DFT results

1. SrMo₂(PO₄)₃ (P1̄, #2): r2SCAN+U d_NN(P–O) 1.51 Å, d_NN(Mo–O) 1.96 Å, d_NN(Sr–O) 2.56 Å
2. Y₃VPd₁₂ (P4/mmm, #123): DFT-r2SCAN closest Pd–Pd contact distance 2.72 Å, d_NN(V–Pd) 2.72 Å, d_NN(Y–Pd) 2.86 Å
3. SrMnTeO₆ (P312, #149): r2SCAN+U d_NN(Mn–O) 1.91 Å, d_NN(Te–O) 1.93 Å, d_NN(Sr–O) 2.53 Å
4. Y2Au4Al3 (Cmce): DFT-r2SCAN d_NN(Au–Al) 2.57 Å, d_NN(Y–Au) 3.09 Å
5. LaAu₅Zn (I4̄m2, #119): DFT-r2SCAN d_NN(Au–Zn) 2.67 Å, closest Au–Au contact distance 2.81 Å, d_NN(La–Au) 3.08 Å
6. Li₄B₂O₅ (C2/c, #15): DFT-r2SCAN d_NN(B–O) 1.36 Å, d_NN(Li–O) 1.91 Å
7. FeNiRh4 (Pmmm): DFT-r2SCAN closest Rh–Rh contact distance 2.58 Å, d_NN(Ni–Rh) 2.62 Å, d_NN(Fe–Rh) 2.63 Å
8. Y₃Ga₂Ge₃ (I4cm, #108): DFT-r2SCAN d_NN(Ga–Ge) 2.60 Å, d_NN(Y–Ge) 2.73 Å
9. C13H15IO4 (P1): r2SCAN+rVV10 d_NN(H–O) 0.98 Å, d_NN(C–H) 1.08 Å, closest C–C contact distance 1.39 Å, d_NN(C–O) 1.40 Å, d_NN(C–I) 2.17 Å
10. NiZn3 (P63/mmc): DFT-r2SCAN closest Zn–Zn contact distance 2.56 Å, d_NN(Ni–Zn) 2.58 Å
11. C₁₁H₁₂N₄O₇S (P1, #1): r2SCAN+rVV10 d_NN(H–O) 0.97 Å, d_NN(H–N) 1.02 Å, d_NN(C–H) 1.08 Å, d_NN(O–N) 1.22 Å, d_NN(C–N) 1.28 Å, d_NN(O–S) 1.45 Å
12. C9H6N2OS2 (P-1): r2SCAN+rVV10 d_NN(H–N) 1.03 Å, d_NN(C–H) 1.08 Å, d_NN(C–O) 1.22 Å, d_NN(C–N) 1.33 Å, closest C–C contact distance 1.35 Å, d_NN(C–S) 1.65 Å
13. LiFeAlF₆ (P4₂nm, #102): r2SCAN+U d_NN(Al–F) 1.80 Å, d_NN(Li–F) 1.99 Å, d_NN(Fe–F) 2.02 Å
14. Fe2Rh6Ir (C2/m): DFT-r2SCAN d_NN(Fe–Rh) 2.63 Å, d_NN(Rh–Ir) 2.69 Å
15. MgMoFe₄ (F4̄3m, #216): DFT-r2SCAN closest Fe–Fe contact distance 2.40 Å, d_NN(Mg–Fe) 2.83 Å, d_NN(Mo–Fe) 2.83 Å
16. Zr2Au2In (P4/mbm): DFT-r2SCAN closest Au–Au contact distance 2.74 Å, d_NN(Zr–Au) 2.80 Å, d_NN(Au–In) 2.94 Å
17. Ba₈Bi₄H₂O (I4/mmm, #139): r2SCAN+rVV10 d_NN(Ba–O) 2.61 Å, d_NN(Ba–H) 2.65 Å, d_NN(Bi–H) 3.50 Å, d_NN(Ba–Bi) 3.54 Å
18. CaRh₃GaGe (P6̄m2, #187): DFT-r2SCAN d_NN(Rh–Ge) 2.46 Å, d_NN(Rh–Ga) 2.47 Å, d_NN(Ca–Ge) 3.26 Å
19. C₁₃H₁₈N₈ (P1̄, #2): r2SCAN+rVV10 d_NN(H–N) 1.00 Å, d_NN(C–H) 1.08 Å, d_NN(C–N) 1.29 Å
20. LaMnNiC₂ (I4̄m2, #119): DFT-r2SCAN d_NN(Mn–C) 1.95 Å, d_NN(Ni–C) 1.95 Å, d_NN(La–C) 2.96 Å
21. Pb₂ZrTiO₆ (R3, #146): DFT-r2SCAN d_NN(Ti–O) 1.84 Å, d_NN(Zr–O) 2.01 Å, d_NN(Pb–O) 2.41 Å
22. RbK₂Gd(AsO₄)₂ (P3̄m1, #164): DFT-r2SCAN d_NN(As–O) 1.65 Å, d_NN(Gd–O) 2.27 Å, d_NN(K–O) 2.54 Å, d_NN(Rb–O) 3.10 Å
23. BiNiSbO₆ (P4₂nm, #102): r2SCAN+U d_NN(Sb–O) 1.98 Å, d_NN(Ni–O) 2.05 Å, d_NN(Bi–O) 2.10 Å
24. La2ZnSe4 (P21/m): r2SCAN+rVV10 d_NN(Zn–Se) 2.40 Å, d_NN(La–Se) 2.95 Å
25. Pd₄Pt₃Ag₂ (C2/m, #12): DFT-r2SCAN closest Ag–Ag contact distance 2.75 Å, closest Pd–Pd contact distance 2.75 Å, closest Pt–Pt contact distance 2.75 Å
26. CsHgAuSe₂ (Cmme, #67): r2SCAN+rVV10 d_NN(Au–Se) 2.42 Å, d_NN(Hg–Se) 2.72 Å, d_NN(Cs–Se) 3.70 Å
27. Ru₂PdPt₃ (P4/mmm, #123): DFT-r2SCAN d_NN(Ru–Pt) 2.69 Å, closest Pd–Pd contact distance 2.73 Å, closest Pt–Pt contact distance 2.73 Å
28. Co4NiPt5 (P4/mmm): DFT-r2SCAN d_NN(Co–Pt) 2.63 Å, d_NN(Ni–Pt) 2.64 Å
29. Co₅Ni (P6̄2m, #189): DFT-r2SCAN closest Co–Co contact distance 2.46 Å, d_NN(Co–Ni) 2.46 Å
30. Y₁₁Co₄Ga₉ (Cmmm, #65): DFT-r2SCAN d_NN(Y–Co) 2.66 Å, d_NN(Co–Ga) 2.71 Å, d_NN(Y–Ga) 3.01 Å
31. Mn₃AsN (I4/mcm, #140): DFT-r2SCAN d_NN(Mn–N) 2.08 Å, d_NN(Mn–As) 2.59 Å
32. LaCrSb₃ (Pbcm, #57): r2SCAN+rVV10 d_NN(Cr–Sb) 2.73 Å, closest Sb–Sb contact distance 3.09 Å, d_NN(La–Sb) 3.32 Å